Computed values

When Zn₂NiSeO₆ in C2/c (at 300 K) is calculated with r²SCAN+U, the median mean free path of heat-carrying phonons is 120 nm, the median phonon group velocity (heat-carrying modes) is 3.4 km s⁻¹ and the median relaxation time of heat-carrying phonons is 26 ps.
When β-LuBO₃ is calculated with r2SCAN (remark: without LO-TO splitting), the ω_max(Γ) is 1248 cm⁻¹.
We ran r2SCAN on Zr₂Co₅GaB₂ in P4/mbm (remark: metallic, and in good metals electrons carry most of the heat) and found that its ratio of bulk modulus to shear modulus is 1.85, its longitudinal wave speed cL is 6.38 km s⁻¹, its transverse sound velocity is 3.58 km s⁻¹, its average sound velocity is 3.98 km s⁻¹, its ΘD is 525 K and its minimum lattice contribution to the thermal conductivity is 1.5 W/(m·K).
When I₂O₅ in P2₁/c is calculated with r²SCAN+rVV10, the I–O nearest-neighbor distance is 1.78 Å.
When Cd₃HgSn₄Se₄ in P3m1 is calculated with r2SCAN (remark: doubtful: this method may have relaxed the cell to another structure than the given one), the V/N is 28.6 Å^3/atom.
When InAl₄N₅ in I4̄m2 (temperature: 300) is calculated with HSE06, the maximum directional lattice thermal conductivity κ_lat at T = 300 K (BTE with HSE06 force constants) is 130.66 W/(m·K), the orientation-averaged phonon thermal conductivity at 300 K excluding phonon-isotope scattering (BTE with the HSE06 hybrid functional) is 101.61 W/(m·K), the 4ph share of the total scattering rate of heat-carrying phonons at 300 K (HSE06 phonon BTE) is 3.0 %, the HSE06 BTE mean free path Λ50 at 50% thermal conductivity accumulation at 300 K is 129.0 nm, the κL along a at 300 K (HSE06, BTE) is 130.66 W/(m·K) and the lattice thermal conductivity κb at 300 K from HSE06 BTE calculations is 130.66 W/(m·K).
We ran HSE06 on C8H16Cu4I4S4 in P4/n and found that its computed minimum vertical gap between the valence and conduction bands is 2.76 eV, its bandgap calculated with spin–orbit coupling (SOC) is 2.57 eV and its computed direct band gap with SOC is 2.72 eV.
When ScLa₂ in C2/c is calculated with SevenNet-l3i5 (machine-learned potential), the ΔHf is 0.05 eV/atom.
When the CaAuAl₄Ge₂ (101̄4) surface in R3̄m (terminated by Al over Al and Ge) is calculated with r2SCAN, the work function φ is 4.05 eV.
We ran r2SCAN on SrAg₄Ga₂ in P4₂/mnm and found that its imaginary part of the interband dielectric function at 3 eV is 7.7 and its imaginary part of the interband dielectric function at 5 eV is 4.3.
When Cs₂MnSe₂ in Ibam is calculated with r²SCAN+rVV10 shifted to the HSE06 gap, the refractive index along the a axis at 589 nm is 2.12, the nb(589 nm) is 2.11 and the index of refraction along c at a wavelength of 589 nm is 2.25.
We ran r²SCAN and r²SCAN+rVV10 on SrLa₂Se₄ in I4̄2d (remark: signs depend on the cell's orientation) and found that its lattice contribution to the linear electro-optic coefficient r41 is -0.50 pm/V and its lattice contribution to the linear electro-optic coefficient r63 is 0.08 pm/V.
We ran r²SCAN+SOC on TlAcTeO₆ in P3̄1c and found that its SOC-induced valence-band spin splitting is 0.00 meV, its spin-splitting coefficient αVB is 0.00 eV Å, its spin splitting ΔCB is 0.00 meV and its spin-splitting coefficient αCB is 0.00 eV Å.
When CrAu₄ in I4/m (at 300 K) is calculated with r2SCAN (remark: metallic, and in good metals electrons carry most of the heat; the lattice part leaves out scattering by electrons, so may be too high), the κe at 300 K (Wiedemann–Franz, PBEsol) is 92 W/(m·K), the phonon thermal conductivity along the a axis is 1.8 W/(m·K), the lattice thermal conductivity κl in the b direction is 1.8 W/(m·K) and the κL along c is 1.7 W/(m·K).
We ran r2SCAN on Y₂MgRh₅B₂ in P4/mbm and found that its Y-site Vzz is 10.3 ×10²¹ V/m², its asymmetry parameter of the electric field gradient at Y is 0.29, its Mg-site Vzz is 0.34 ×10²¹ V/m², its asymmetry parameter of the electric field gradient at Mg is 0.00, its size of the Mg NMR quadrupolar coupling CQ is 1.64 MHz and its highest Mg NQR frequency is 0.492 MHz.
We ran r2SCAN on Hf₃CoB₇ in Cmcm and found that its bare Drude plasma energy is 3.31 eV, its minimum Drude plasma frequency over polarization directions is 3.02 eV, its position of the lowest plasmon resonance is 22.06 eV, its solar-weighted absorptance of an optically thick sample is 47 %, its visible transmittance T_vis at a film thickness of 10 nm is 26 % and its width of the hyperbolic frequency range is 0.00 eV.